Calculated properties

monoclinic K2TiS3 (C2/m) by r²SCAN -> volume of the unit cell 570.2 Å³, number of atoms in the cell 24
tetragonal Li2InAsS4 (I-42m) by r²SCAN -> volume of the unit cell (16 atoms) 350.1 Å³
Sc3Ag2In (P4/mmm) by r²SCAN -> volume of the unit cell 124.9 Å³, number of formula units Z 1
hexagonal MgNi2In (P6_3/mmc) by r2SCAN+rVV10 -> volume of the unit cell (Z = 2) 118.8 Å³
Nb6FePd (Pm-3) by HSE -> volume of the unit cell (8 atoms) 131.6 Å³, volume per atom 16.46 Å³
hexagonal Zr4AuSnC2 (P-6m2) by r²SCAN -> volume of the unit cell (8 atoms) 140.4 Å³
LaRhNiZn (R3m) by GGA-PBEsol -> volume of the unit cell (hexagonal axes) 222.2 Å³, number of atoms in the cell 12, volume per atom 18.52 Å³
EuPdCd (Pnma) by PBE+U -> volume of the unit cell 297.5 Å³, number of atoms in the cell 12, volume per atom 24.79 Å³
Pt4Pd6LiNi (I4/mmm) by r²SCAN -> volume of the unit cell (24 atoms) 344.4 Å³
trigonal PbSi2CGe2 (P3m1) by GGA-PBEsol -> volume of the unit cell (Z = 1) 121.5 Å³
triclinic Si3As2Se3 (P1) by r2SCAN+rVV10 -> volume of the unit cell (Z = 8) 1609 Å³
rhombohedral Li2AgLaBr6 (R3) by r2SCAN+rVV10 -> volume of the unit cell (hexagonal axes, 30 atoms) 819.9 Å³